{"formula": "orthorhombic YPdAl", "xc": "r2SCAN", "magnetic moment [μB/formula unit]": 0.00}
{"formula": "LiBaLaBeO4", "sg": "Cmc21, orthorhombic", "xc": "PBE", "magnetic moment [μB/formula unit]": 0.00}
{"formula": "Mn2IrCo2AuAl2", "sg": "Imma, orthorhombic", "xc": "r2SCAN", "remark": "another spin order may be lower", "magnetic moment [μB/formula unit]": 10.06}
{"formula": "lithium oxalate (Li2C2O4)", "sg": "P1, triclinic", "xc": "r2SCAN", "magnetic moment [μB/formula unit]": 0.00}
{"formula": "Cs2NaMnF6", "sg": "C2/m, monoclinic", "xc": "r2SCAN", "magnetic moment [μB/formula unit]": 4.0}
{"formula": "Pd2Ni", "sg": "Immm", "xc": "HSE06", "magnetic moment [μB/formula unit]": 1.71}
{"formula": "V3AsN", "sg": "Cmcm, orthorhombic", "xc": "PBEsol", "magnetic moment [μB/formula unit]": 0.00}
{"formula": "LaOSe", "sg": "Cmce, orthorhombic", "xc": "r2SCAN+rVV10", "magnetic moment [μB/formula unit]": 0.00}
{"formula": "GaSb(BO3)2", "sg": "R-3, rhombohedral", "xc": "rev-vdW-DF2", "magnetic moment [μB/formula unit]": 0.00}
{"formula": "Y4CoSi2", "sg": "Pm, monoclinic", "xc": "r2SCAN", "magnetic moment [μB/formula unit]": 0.00}
{"formula": "Cr4HfSe8", "sg": "P-3m1, trigonal", "xc": "HSE06", "remark": "another spin order may be lower", "magnetic moment [μB/formula unit]": 11.95}
{"formula": "Sc2Mn3Co", "sg": "Cmcm, orthorhombic", "xc": "r2SCAN", "magnetic moment [μB/formula unit]": 2.45}
{"formula": "Nb3Co2Si", "sg": "Fd-3m, cubic", "xc": "r2SCAN", "magnetic moment [μB/formula unit]": 2.39}
{"formula": "CoRhSe4", "sg": "P2/m", "xc": "r2SCAN", "magnetic moment [μB/formula unit]": 1.75}
{"formula": "YSb3Te6", "sg": "P21/m", "xc": "r2SCAN", "magnetic moment [μB/formula unit]": 0.00}
{"formula": "Li2Ti7Cr2O19", "sg": "C2/m, monoclinic", "xc": "r2SCAN", "magnetic moment [μB/formula unit]": 0.00}
{"formula": "InSbSe3", "sg": "Fdd2, orthorhombic", "xc": "r2SCAN+rVV10", "magnetic moment [μB/formula unit]": 0.00}
{"formula": "cuprous selenide (Cu2Se)", "sg": "P-3m1, trigonal", "xc": "r2SCAN", "magnetic moment [μB/formula unit]": 0.00}
{"formula": "EuRu2BP", "sg": "Cmcm", "xc": "PBE+U", "remark": "another spin order may be lower", "magnetic moment [μB/formula unit]": 6.80}
{"formula": "K2TeO3", "sg": "R3", "xc": "r2SCAN+rVV10", "magnetic moment [μB/formula unit]": 0.00}
{"formula": "Zr2VAl3", "sg": "R-3m", "xc": "r2SCAN", "magnetic moment [μB/formula unit]": 0.00}
{"formula": "La2FeAlO6", "sg": "R-3, rhombohedral", "xc": "r2SCANh", "remark": "not the ground state", "magnetic moment [μB/formula unit]": 5.0}
{"formula": "SnVSe4", "sg": "Pc", "xc": "SCAN", "remark": "another spin order may be lower", "magnetic moment [μB/formula unit]": 1.18}
{"formula": "LaCu4Ag", "sg": "F-43m", "xc": "r2SCAN", "magnetic moment [μB/formula unit]": 0.00}